Computed values

Crystal	Symmetry	Case	Theory	Sommerfeld coefficient γ [mJ/(mol K²)]
monoclinic BaCaCuO3	C2/m	-	PBEsol+DMFT	2.394
NbV2B6	P6/mmm	-	PBEsol+DMFT	12.276
orthorhombic Ti4Ir2Si3Ge	Amm2	-	PBEsol+DMFT	19.31
tetragonal HfTiW4N2	P4mm	superlattice with a 1 + 1 repeat	PBEsol+DMFT	10.912